PBE+D3(BJ) predicts that rock-salt NaF [Fm-3m] has a formation energy of -2.79 eV per atom. In experiments on NaF (Fm-3m), the formation enthalpy is -136 kcal/mol, or -2.949 eV/atom (from solid metal and gaseous halogen).